Task: estimate the r²SCAN shifted to the HSE06 gap result for SnScCuS₃ (space group P2₁/m).
Answer: refractive index for 589 nm light polarised at an angle of 41° to the a-axis 3.36, principal refractive index at 589 nm (axis inclined 25° to c) 3.47 and RI at 589 nm (along b) 3.49

Q: What does PET-OMAD-S (machine-learned potential) give for CuV₅ (space group Cmmm)?
A: The Voigt–Reuss–Hill shear modulus is 47.09 GPa, the VRH-averaged elastic modulus E is 129.3 GPa, the Poisson's ratio (Hill) is 0.374, the polycrystalline longitudinal elastic wave velocity v_l is 5.794 km/s, the transverse acoustic velocity v_T in polycrystalline form is 2.603 km/s and the Debye temperature from elastic wave velocities is 374.9 K.

Q: What does r²SCAN+U give for FeBiY₂O₇ (space group Imma)?
A: The Fe 3d orbital occupancy per atom is 5.6, the occupied Fe 3d band centre relative to the VBM is -5.82 eV, the O 2p orbital occupancy per atom is 5.0 and the occupied O 2p band centre relative to the VBM is -3.08 eV.

Task: estimate the DFT (r2SCAN) result for BaTi4O9 (space group Pmmn).
Answer: elastic constant C11 296 GPa, elastic constant C12 122 GPa, elastic constant C13 108 GPa, elastic constant C22 239 GPa, elastic constant C23 86.1 GPa and elastic constant C33 237 GPa

Task: estimate the DFT (r2SCAN) result for Zr3Al3C (space group Fd-3m).
Answer: unscreened Drude plasma energy 2.19 eV, lowest volume plasmon energy E_p 16.73 eV, solar-weighted absorptance of an optically thick sample 46 %, luminous transmittance T_lum for a 10 nm thin film 25 % and average interband dielectric loss factor ε″ over the 800–2500 nm band 34

Task: estimate the DFT (r2SCAN) result for SnInNi₄Ba₂ (space group P3̄m1).
Answer: (ρλ)_max (worst transport axis) 147 ×10⁻¹⁶ Ω m²

Q: What does HISS give for MoW₂Nb (space group F4̄3m)?
A: The lowest ω_opt(Γ) (< 0 if imaginary) is 193.8 cm^-1.

Task: estimate the DFT (PBEsol) result for Hg₂MgS₃ (space group Cc) (under uniaxial strain of +2.4% in the [010] direction).
Answer: volume 24 A^3/atom

Task: estimate the r²SCAN+rVV10 result for melt-quenched amorphous Al₀.₃₈Si₀.₂₈Sr₀.₂Hf₀.₁₄O₁.₁₃₁N₀.₃₁₉ (remark: a learned potential made the glass; this method failed its lab check; its conductivities tend to be low).
Answer: Allen-Feldman thermal conductivity at 100 K 0.361 W/(m K), Allen-Feldman thermal conductivity at 150 K 0.503 W/(m K), Allen-Feldman thermal conductivity at 200 K 0.607 W/(m K), Allen-Feldman thermal conductivity at 250 K 0.683 W/(m K), Allen-Feldman thermal conductivity at 400 K 0.815 W/(m K) and Allen-Feldman thermal conductivity at 500 K 0.860 W/(m K)

Q: What does r²SCAN+U give for V₄MgCu₃O₁₄ (space group P1)?
A: The J_s is 0.040 T.

Task: estimate the DFT (r2SCAN) result for RuScCaO₆ (space group P3̄1c).
Answer: u_rms,∥c(Ca, 298 K) 0.082 Å, rms displacement of Ca perpendicular to c at 298 K 0.096 Å, u_rms,∥c(Sc, 298 K) 0.126 Å, rms displacement of Sc perpendicular to c at 298 K 0.079 Å, u_rms,∥c(Ru, 298 K) 0.094 Å and rms displacement of Ru perpendicular to c at 298 K 0.068 Å

Task: estimate the optB88-vdW result for K₂CaC₂O₆ (space group R3̄m).
Answer: formation energy per atom -2.2 eV/atom

Task: estimate the DFT (r2SCAN) result for Zn₃Pd₂Hf₂ (space group C2/m).
Answer: bulk modulus B_0 143 GPa

Task: estimate the r²SCAN+rVV10 result for NbTe4 (space group P4/ncc).
Answer: Nb-4d N(E_F) per eV per Nb atom 0.22, Te-5s N(E_F) per eV per Te atom 0.012 and Te-5p N(E_F) per eV per Te atom 0.11

Task: estimate the DFT (r2SCAN) result for Ti4C3 (space group C2/m).
Answer: unscreened Drude plasma energy 3.19 eV, smallest principal Drude plasma energy ħω_p 2.79 eV, lowest volume plasmon energy E_p 12.46 eV, solar-weighted absorptance of an optically thick sample 50 %, luminous transmittance T_lum for a 10 nm thin film 29 % and energy width ΔE of the hyperbolic window 0.00 eV

Q: What does PET-OMat-S (machine-learned potential) give for Cd₆Te₅Se (space group Cm)?
A: The transverse acoustic velocity v_T in polycrystalline form is 1.572 km/s and the Debye temperature from elastic wave velocities is 160.2 K.

Q: What does DFT (r2SCAN) give for Al₂Mg₆Ba (space group P4/mmm)?
A: The volume is 25 A^3/atom.

Q: What does derived from AMSET without the carriers' screening of phonons (r²SCAN's bands fitted to HSE06's, with spin-orbit coupling), and from the phonons' Boltzmann equation (r²SCAN+rVV10) give for Ag2BeSiTe4 (space group I-4)?
A: The peak p-type ZT at room temperature with the calculated lattice thermal conductivity is 0.12.

Task: estimate the HSE06 + SOC result for hole transport in Ruddlesden-Popper strontium orthostannate (space group I4/mmm).
Answer: Seebeck coefficient S at room temperature and doping concentration 1e+18 cm⁻³ 637 uV/K, Seebeck coefficient S at room temperature and doping concentration 1e+19 cm⁻³ 440 uV/K, Seebeck coefficient S at room temperature and doping concentration 1e+20 cm⁻³ 247 uV/K and Seebeck coefficient S at room temperature and doping concentration 1e+21 cm⁻³ 83 uV/K

Task: estimate the HSE06 + SOC result for the In₀.₁₈₇₅Al₀.₁₂₅Ga₀.₆₈₇₅As–Al₀.₅Ga₀.₅As₀.₈₁₂₅P₀.₁₈₇₅ heterointerface on a (001) GaAs substrate.
Answer: band offset CBM(second layer) − CBM(first layer) 0.324 eV, band offset VBM(first layer) − VBM(second layer) 0.358 eV, calculated E_g(first layer) 1.23 eV and calculated E_g(second layer) 1.91 eV

Q: What does DFT (r2SCAN) give for Mo2CoNi (space group Pmmm)?
A: The R at λ = 450 nm is 61 %, the R at λ = 550 nm is 61 %, the R at λ = 633 nm is 62 % and the R at λ = 650 nm is 63 %.

Q: What does r²SCAN with HSE06 band edges give for C on O's site in Zn2GaO2N (space group Cmc21) (remark: further charges may be stable)?
A: The no. of unpaired electrons for defect charge +4 is 0.00, the no. of unpaired electrons for defect charge +2 is 0.00, the no. of unpaired electrons for defect charge 0 is 2 and the no. of unpaired electrons for defect charge -1 is 1.

Q: What does DFT (r2SCAN) give for Ru₂TmGe₂ (space group I4/mmm) (remark: 4f moments left out)?
A: The magnetization M is 0.0 Bohr magnetons per atom.

Q: What does DFT (r2SCAN) give for a random alloy of Y0.5Lu1.5O3 (space group Ia-3)?
A: The formation energy per atom is -3.9 eV/atom.